{"compound": "Gd2Tl(0001) surface", "space_group": "#194", "system": "a half-occupied layer of Gd termination above GdTl", "method": "r2SCAN", "vacuum work function [eV]": 2.85}
{"compound": "D03 Ta3W(110) surface", "system": "4.6 Å thin film", "method": "PBEsol", "vacuum work function [eV]": 4.66}
{"compound": "cubic calcium nitride(211) surface", "system": "a half-occupied layer of Ca2N2 termination above CaN", "method": "r2SCAN", "vacuum work function [eV]": 2.47}
{"compound": "Th5Bi3", "space_group": "P63/mcm", "system": "(0001) surface, ending in half a plane of Th over Th3Bi3", "method": "r2SCAN+rVV10", "vacuum work function [eV]": 3.13}